| Crystal | Space group | Case | Theory | Result |
|---|---|---|---|---|
| Sc5Ir4Pd | P4/mmm | - | r2SCAN meta-GGA | permittivity at 633 nm (ε1) -8.0; permittivity at 633 nm (ε2) 12 |
| tetragonal MgCdSe2 | I-42d, tetragonal | - | HSE06 hybrid DFT | calculated smallest direct gap 2.554 eV; shear modulus (Hill average) 16.91 GPa; Young's modulus (Hill average) 45.58 GPa; elastic constant C11 62.35 GPa; elastic constant C12 43.37 GPa; elastic constant C13 43.31 GPa |
| Ti2Ni2GaSb | I-42d | Sn on Sb's site, in the growth that favours it most | r2SCAN with HSE06 band edges | formation energy with Fermi level at valence band top (charge 0) 0.77 eV; formation energy with Fermi level at valence band top (charge -1) 0.80 eV |
| V2Mo2O11 | R-3m | - | r2SCAN+rVV10 | electrons per atom (filled shells, V 3d) 2.8; band centre from the valence band top (filled shells, V 3d) -4.06 eV; electrons per atom (filled shells, Mo 4d) 3.4; band centre from the valence band top (filled shells, Mo 4d) -3.86 eV; electrons per atom (filled shells, O 2p) 4.7; band centre from the valence band top (filled shells, O 2p) -2.43 eV |